crystal; symmetry; theory; mean energy of a set of vacancies [eV]
BaPt₂Sb₂; C2/m, #12; r²SCAN; 0.52
CaCu₂Be₂Si; Cmmm, #65; GGA-PBEsol; 1.43
MnPt₅; Cmmm, #65; r²SCAN; 1.14
C15 ScFe₂; -; r²SCAN; 2.57
kagome FeSn; P6/mmm; r²SCAN; 1.11